Calculated properties

According to DFT-r2SCAN, rhombohedral Pd2PtAu in R3m, #160 has a N(EF) of 1.12 per eV per atom.